First-principles data

crystal, space group, functional, vibrational entropy S_vib at T = 50 K [J/(mol K)], vibrational entropy S_vib at T = 100 K [J/(mol K)], vibrational entropy S_vib at T = 200 K [J/(mol K)], vibrational entropy S_vib at T = 298 K [J/(mol K)], vibrational entropy S_vib at T = 600 K [J/(mol K)], vibrational entropy S_vib at T = 1000 K [J/(mol K)]
rhombohedral MgNiO2, R-3m, r²SCAN+U, 1.2, 8.8, 36.4, 63.6, 124.0, 172.8
CsLiHgS2, Cmme, r²SCAN+rVV10, 41.5, 87.5, 152.0, 196.5, 280.0, 342.5
rhombohedral K3Cu3As2, R-3m, r²SCAN, 56.8, 141.6, 260.0, 335.2, 472.0, 572.8
monoclinic Ba2CaAg2S4, C2/m, r²SCAN+rVV10, 50.4, 132.3, 258.3, 341.1, 494.1, 607.5
monoclinic Na2PdO3, C2/m, r²SCAN, 4.2, 21.0, 67.8, 109.8, 201.6, 274.8
monoclinic MgRuO4, P2/c, r²SCAN, 3.6, 18.0, 58.8, 97.2, 185.4, 257.4
tetragonal RaZnAsF, P4/nmm, r²SCAN, 22.4, 60.8, 117.6, 154.8, 223.2, 273.6
rhombohedral TaSe2, R-3m, r²SCAN+rVV10, 12.0, 37.2, 78.3, 105.9, 156.9, 194.7